Calculated properties

Crystal	Symmetry	Method	Incompressibility [GPa]
YbPtSi	Pnma, no. 62	r²SCAN	126